Compound, Symmetry, System, Method, Remark, Result
Sc3SiC3, Cmcm, -, r²SCAN, -, permittivity at 633 nm (ε1) 7.1; permittivity at 633 nm (ε2) 9.7
Sr2TeI2, P-3m1, "under biaxial strain of +2% in the (0001) plane, other dimensions fixed", vdW-DF-cx, -, "energy relative to the unstrained cell 4.679 meV/atom; mean in-plane stress, positive in tension 0.857 GPa"
MgCdZn2Te4, I-42m, -, HSE06+D3, -, volume 30.1 Å³/atom
Hf6N2O, P-31m, on the lattice of Ti6N2O, r²SCAN, -, resistivity from phonons at 300 K (in the basal plane) 45.70 μΩ cm; resistivity from phonons at 300 K (along c) 31.00 μΩ cm; electron-phonon coupling constant λ 0.658; electrons' mean free path at 300 K 3.720 nm
FePd5As, P4/mmm, -, r²SCAN, -, mean Bader charge (Fe) 0.86 e; mean Bader charge (Pd) -0.21 e; mean Bader charge (As) 0.17 e
PuRuB4, Cmmm, -, HISS, not the ground state, density of states within about 0.4 eV of the Fermi level 0.082 states/eV per atom; spin polarisation near the Fermi level 16.20 %; largest spin moment on one atom 4.466 μB
SrTiSiO5, C2/c, substitutional Al on the Si site, r2SCAN with HSE06 band edges, -, zero phonon line (electron capture at charge 0) 3.45 eV; relaxation energy (electron capture at charge 0) 1.47 eV; mean phonon energy (electron capture at charge 0) 64 meV; lower bound on the Huang Rhys factor (electron capture at charge 0) 23.2; classical barrier to nonradiative capture (electron capture at charge 0) 0.66 eV; emission peak if radiative (electron capture at charge 0) 1.97 eV
Rb2VCl4F, P4/mmm, -, HSE, -, sizes of the largest moments within atomic spheres (V) 1.56 μB
Y2WMoC3, Cm, -, r²SCAN, -, interband ε2 (0.5 eV) 35; interband ε2 (0.75 eV) 33; interband ε2 (1 eV) 24; interband ε2 (1.25 eV) 24; interband ε2 (1.5 eV) 17; interband ε2 (2 eV) 14
Ru4RhAl5, P4/m, -, PET-OMAD-S (machine-learned potential), -, bulk modulus 202 GPa
CsRbSn2Sb2, P3m1, -, r2SCAN+rVV10, -, electron density of states mass 0.12 m_e; effective density of conduction states at 300 K 1.1e+18 per cm³; distance to the next conduction band 0.41 eV; hole mass 0.31 m_e; hole density of states mass 0.78 m_e; effective density of valence states at 300 K 1.7e+19 per cm³
Ca4Ag5Au2, P2/m, -, r²SCAN, -, reflectance (450 nm) 60 %; reflectance (550 nm) 65 %; reflectance (633 nm) 67 %; reflectance (650 nm) 67 %
ScSbTe3, Pnma, -, r2SCAN + SOC, "The undoped crystal's own electrons and holes change the coefficient by 10 μV/K or more up to 10¹⁸ per cm³ at 600 K and up to 10¹⁹ at 900 K, and the second set's often at heavier doping and lower temperature too. Those values hang on the gap, and on giving electrons and holes the same relaxation time. r2SCAN usually makes a gap too narrow. HSE06 gives these bands a gap of 0.95 eV", undoped conductivity over relaxation time (600 K) 0.0069 ×10¹⁸ per Ω m s; undoped conductivity over relaxation time (900 K) 0.11 ×10¹⁸ per Ω m s
MgZn2Te3, Cc, -, r2SCAN+rVV10, -, hole mass (at 4° from the normal to the ab plane) 0.48 m_e; hole mass (along b) 0.71 m_e; hole mass (at 4° from a) 0.76 m_e
SrPbTa2O7, C2, -, WC, -, hole mass (harmonic mean over directions) 0.767 m_e
LiLuTeS, P3m1, -, r2SCAN shifted to the HSE06 gap + SOC, -, calculated onset above band gap 1.09 eV; onset of direct absorption at 10 per μm 3.50 eV; direct absorption at 589 nm 0.00 per μm; efficiency of an ideal solar cell 0.5 μm thick by direct absorption 1.5 %
FeV2O5, Cmcm, -, r2SCAN+U, -, calculated least direct gap 0.44 eV
non-crystalline In0.54Sn0.25Zn0.21O1.52, -, -, r2SCAN+rVV10, a learned potential made the glass, electronic dielectric constant 4.45; static dielectric constant 15.8
SrGa2As2, P2/m, -, r²SCAN, -, "band centre from the valence band top (filled shells, As 4p) -3.01 eV"
CaGaIn5, P4/mmm, -, rSCAN, doubtful: it includes the strain energy of another functional's geometry, energy of formation -0.20 eV/atom
CuMg2GaSe4, I-42m, Cu-site vacancy, HSE, -, transition level above valence band (0/-1) 0.14 eV; transition level below conduction band (0/-1) 2.07 eV
Sc2GeTe, R-3m, -, r2SCAN+rVV10, -, bulk modulus 74 GPa
RbGdMgTe3, Cmcm, -, r2SCAN+rVV10, -, largest spin moment within a sphere 7.03 μB; best other order less best altermagnet -1.0 meV per magnetic atom
ScZr2, Cmcm, -, r²SCAN, -, highest mode slope 3.4 cm-1/GPa; highest mode Gruneisen parameter 1.30; least Gruneisen parameter of modes from 50 cm-1 -0.2; bulk modulus 82 GPa